1. GaAl3P3As (Pm): TPSS calculated Eg^dir 1.530 eV
2. Y6Rh5In (Immm): r2SCAN meta-GGA principal component of the electric field gradient at the indium site -2.12 ×10²¹ V/m², quadrupole asymmetry parameter for indium 0.11, magnitude of the In quadrupole coupling constant 39.5 MHz, maximum indium nuclear quadrupole resonance (NQR) frequency 6.58 MHz
3. film of trigonal SnS2(0001) on rhombohedral RbDyS2(10-14): r²SCAN+rVV10 work of interfacial separation 0.280 J/m², shortest interatomic distance across the interface 3.28 Å, potential step due to the interface dipole 0.565 eV
4. Ca3Ga2Al3 (P63/mmc, no. 194): r2SCAN meta-GGA mean Ca Bader volume 15.5 Å^3, mean Ga Bader volume 35.7 Å^3, mean Al Bader volume 21.0 Å^3
5. SrCu4Sn (F-43m): r2SCAN meta-GGA ΔHf -0.09 eV/atom
6. C31H27NO (P1), -1.2% biaxial strain in the (100) plane: r²SCAN+D3(BJ) calculated bandgap 2.12 eV
7. C14H18F2N6O6 (P-1, no. 2): r²SCAN+rVV10 convex hull distance ΔE_hull 184 meV atom⁻¹, cohesive energy 4.78 eV/atom, density 1.67 g/cm³
8. a-(HfO2)0.852(La2O3)0.093(MgO)0.055: r2SCAN meta-GGA (remark: a learned potential made the glass) ε(0) 20.1
9. AgMn4O8 (I4/m, no. 87): HSE06 hybrid DFT calculated bandgap 0.00 eV
10. HoIn (Pm-3m, no. 221): r2SCAN meta-GGA Ho 5d electron count per atom (filled states) 2.2, normalized first moment of the occupied Ho 5d projected density of states about EF -2.16 eV, In 5s electron count per atom (filled states) 1.1, normalized first moment of the occupied In 5s projected density of states about EF -6.01 eV, In 5p electron count per atom (filled states) 2.2, normalized first moment of the occupied In 5p projected density of states about EF -2.41 eV
11. BiCuS (P1, no. 1), neutral Cu-site vacancy (V_{Cu}): r2SCAN meta-GGA net magnetic moment of the vacancy supercell relative to the pristine supercell 0.00 Bohr magnetons
12. BaMgPt2O6 (Amm2, no. 38): DFT (PBEsol) mean atomic volume 12.1 Å3/atom
13. Al2GeO5 (Pnnm), O vacancy, site 4g at 0.07 0.14 0: HSE06 hybrid DFT (remark: further charges may be stable; The perfect crystal gains by a distortion that a defect or a carrier set off in another calculation, so it is probably unstable at 0 K, and these numbers are for the undistorted form) transition level ε(2+/+) measured from the VBM 2.57 eV, transition level ε(2+/+) measured down from the CBM 3.13 eV, transition level ε(+/0) measured from the VBM 2.59 eV, donor ionization energy (+/0) 3.11 eV
14. α-Cr2O3: r²SCAN+U largest local spin moment inside an integration sphere 2.40 Bohr magnetons, energy of the lowest competing magnetic order relative to the lowest altermagnetic order -53 meV per magnetic atom; vs lab value: ordered moment 2.76 μB (for Cr, extrapolated to 0 K)
15. L12 Fe3Ga (Pm-3m): r2SCAN meta-GGA (remark: without LO-TO splitting) highest-frequency Γ mode without LO–TO splitting 309 cm⁻¹
16. InPuCl5 (C2/c, no. 15): r²SCAN+rVV10 shifted to the HSE06 gap n at 589 nm along the indicatrix axis 39° from the crystallographic c axis 1.97, real part of the refractive index for E ∥ b at 589 nm 1.97, principal refractive index at 589 nm (15° from a) 2.04
17. PdRhTiSe4 (Cm, no. 8): r2SCAN meta-GGA unscreened intraband plasma energy 2.71 eV, minimum unscreened plasma energy over polarizations 2.04 eV, lowest plasmon excitation energy 20.06 eV, opaque-surface solar absorptance α_sol 50 %, daylight transmittance of a 10 nm film 31 %, width of the photon-energy range with hyperbolic dispersion 0.00 eV
18. CaTiRuO6 (P-3, no. 147): r2SCAN meta-GGA Ti 3d electron count per atom (filled states) 1.9, normalized first moment of the occupied Ti 3d projected density of states about EF -3.66 eV, Ru 4d electron count per atom (filled states) 5.4, normalized first moment of the occupied Ru 4d projected density of states about EF -4.94 eV, O 2p electron count per atom (filled states) 4.9, normalized first moment of the occupied O 2p projected density of states about EF -2.96 eV
19. ZnZrNb2O8 (P2, no. 3), Nb-on-Zr antisite (Nb_{Zr}): DD-RSH-CAM transition level ε(+/0) measured from the VBM 4.29 eV, donor ionization energy (+/0) 1.53 eV, acceptor ionization energy (0/-) 4.91 eV, transition level ε(0/-) measured down from the CBM 0.91 eV
20. Cs2BeGeTe4 (Fddd, no. 70): r²SCAN+rVV10 magnitude of the Be quadrupole coupling constant 0.050 MHz, maximum beryllium nuclear quadrupole resonance (NQR) frequency 0.026 MHz, principal component of the electric field gradient at the germanium site -1.08 ×10²¹ V/m², quadrupole asymmetry parameter for germanium 0.47, magnitude of the Ge quadrupole coupling constant 5.11 MHz, maximum germanium nuclear quadrupole resonance (NQR) frequency 0.836 MHz
21. CdZn3SeTe2S (Pm): PET-MAD-S 1.6 (machine-learned potential) mean atomic volume 26.2 Å3/atom
22. PdRuSi2 (P4mm), on the lattice of NiPdSi2: HSE06 hybrid DFT calculated bandgap 0.00 eV
23. Ta2VMo6 (C2/m, no. 12): r2SCAN meta-GGA ρ × λ (worst axis) 11.1 ×10⁻¹⁶ Ω m²
24. CaGeF6 (P312): r2SCAN meta-GGA elastic modulus c11 59.1 GPa, elastic modulus c12 28.8 GPa, elastic modulus c13 39.8 GPa, elastic modulus c33 98.8 GPa, elastic modulus c44 45.1 GPa, elastic modulus c15 16.9 GPa
25. CsZnH3 (P21/c, no. 14): r2SCAN meta-GGA mean Bader effective charge QB of Cs 0.83 e, mean Bader effective charge QB of Zn 0.66 e, mean Bader effective charge QB of H -0.50 e
26. GeTeSe (P1, no. 1): r²SCAN and r²SCAN+rVV10 ωLO,max 296 cm⁻¹
27. C12H10Li2N4O10 (P21/m, no. 11): r²SCAN+rVV10 G 14.4 GPa, Young's modulus of elasticity 37.3 GPa, Poisson's ratio σ 0.30, density 1.87 g/cm³, K 25.6 GPa, A^U 7.6
28. dolomite-type CaSn(BO3)2, electron transport: r²SCAN + spin-orbit coupling Seebeck coefficient (1e+18 cm⁻³ doping, 900 K) -608 μV K⁻¹, Seebeck coefficient (1e+19 cm⁻³ doping, 900 K) -410 μV K⁻¹, Seebeck coefficient (1e+20 cm⁻³ doping, 900 K) -222 μV K⁻¹, Seebeck coefficient (1e+21 cm⁻³ doping, 900 K) -82 μV K⁻¹
29. LaSb3O9 (Cmcm, no. 63): r2SCAN meta-GGA electron density-of-states effective mass 0.37 m_0, NC (300 K) 5.7e+18 cm^-3, splitting between the lowest and second-lowest conduction bands 1.03 eV, hole eff. mass 2.1 m_0, hole density-of-states effective mass 3.2 m_0, hole effective density of states (Nv) at room temperature 1.4e+20 cm^-3
30. Ni3Au3Ga2 (Pmmm, no. 47): r2SCAN meta-GGA bulk elastic modulus 170 GPa
31. omega-WB2, isolated Cu solute atom: r2SCAN meta-GGA (remark: it replaces W) solution enthalpy at the solid solubility limit 1.16 eV, volume change -0.6 Å³ per solute atom
32. BePN2 (C2/m, no. 12): r2SCAN meta-GGA G 120 GPa, Young's modulus of elasticity 297 GPa